Calculated properties

formula, space group, method, remark, result
Li2RaPbSe4, I-42m, MS0, -, volume of the conventional unit cell (16 atoms) 460.1 Å³
Zn4S3Te, Pm, DFT (PBEsol), -, unit cell volume 169.7 Å³; number of atoms in the cell 8; volume per atom 21.22 Å³
dirubidium uranium hexachloride, C2/m, r²SCAN+U, -, volume of the unit cell 589.5 Å³; number of formula units Z 2; volume per atom 32.75 Å³
MnCo4Al5, P4/mmm, SevenNet-0 (machine-learned potential), -, cell volume V 119.1 Å³; number of formula units Z 1; volume per atom 11.91 Å³
NaCl-type thorium(IV) carbide, -, DFT (PBEsol), -, cell volume (Z = 4) 148.4 Å³
scheelite-type samarium orthoarsenate, -, HSE12, -, unit-cell volume (Z = 4) 293.0 Å³; volume per atom 12.21 Å³
LaAgNiZn, R3m, r²SCAN+SOC, -, conventional cell volume (hexagonal axes) 243.5 Å³; number of atoms in the cell 12
lead(II) zirconate, I4/m, r2SCAN meta-GGA, -, volume of the conventional unit cell 691.9 Å³; number of atoms in the cell 40
nickel digermanide, Fm-3m, HSE06 hybrid DFT, -, unit cell volume 183.2 Å³; number of atoms in the cell 12
MgZnTe2, R3m, DFT-LDA, -, cell volume (hexagonal axes) 352.6 Å³; number of atoms in the cell 12
Ba20Bi3Sc8O28, Pmmm, r2SCAN meta-GGA, -, cell volume V (59 atoms) 1215 Å³
CdSn2ZnO4, P4/nmm, PBE+D3(BJ), -, unit cell volume (16 atoms) 248.4 Å³; volume per atom 15.52 Å³
TiRu2RhAl2, Cmmm, r²SCAN+rVV10, -, volume of the conventional unit cell 162.6 Å³; number of formula units Z 2
CoAuAl6, P-6m2, RPBE, -, volume of the conventional unit cell (Z = 1) 130.9 Å³; volume per atom 16.37 Å³
SrAlON, Pca21, r2SCAN meta-GGA, -, unit cell volume 227.7 Å³; number of formula units Z 4
Pb2FeVO6, Amm2, r²SCAN+U, -, volume of the unit cell (40 atoms) 507.2 Å³
barium manganese arsenide, I4/mmm, MACE-MPA-0 (machine-learned potential), -, conventional cell volume 204.7 Å³; number of atoms in the cell 10; volume per atom 20.47 Å³
BN, P-6m2, rev-vdW-DF2, -, volume of the conventional unit cell 35.65 Å³; number of formula units Z 2
TiGe2O6, C222, DFT (PBE), -, conventional cell volume 329.6 Å³; number of atoms in the cell 18
SnSeTe, P-3m1, DFT-LDA, -, unit cell volume (Z = 2) 156.9 Å³; volume per atom 26.14 Å³
barium indium niobate, Fm-3m, rev-vdW-DF2, -, volume of the conventional unit cell 589.8 Å³; number of atoms in the cell 40
Ti3Ir2CuGaAl2, Amm2, GAM, -, unit cell volume 268.6 Å³; number of formula units Z 2; volume per atom 14.92 Å³
LaMn2AlGaSi, P4mm, r2SCAN meta-GGA, doubtful: it relaxed to a cell whose proportions differ from the given one's by over 8%, cell volume 116.8 Å³; number of atoms in the cell 6
CaTa4O11, P6322, r²SCANh, -, unit-cell volume 409.3 Å³; number of formula units Z 2
HfIrSn, F-43m, PET-OMat-S (machine-learned potential), -, cell volume (Z = 4) 257.9 Å³
TiVW2N2, Imm2, HSE06 hybrid DFT, -, unit cell volume 135.5 Å³; number of formula units Z 2
Nb2Mo2Se5S, Pm, GFN1-xTB (tight binding), -, volume of the unit cell 187.8 Å³; number of atoms in the cell 10; volume per atom 18.78 Å³
Sm2Mn3Sb4S12, C2/m, optB86b-vdW, -, volume of the conventional unit cell (42 atoms) 898.4 Å³
rutile NbO2, P42/mnm, DFT (PBEsol), -, volume of the conventional unit cell (6 atoms) 69.83 Å³
V2MoCu, P4/mmm, r2SCAN meta-GGA, -, unit cell volume (4 atoms) 53.64 Å³
Al2SeS, P3m1, PBE+D3(BJ), -, unit-cell volume (16 atoms) 367.1 Å³; volume per atom 22.95 Å³
Ga2PAs, Pm, GFN1-xTB (tight binding), -, unit cell volume 278.1 Å³; number of atoms in the cell 12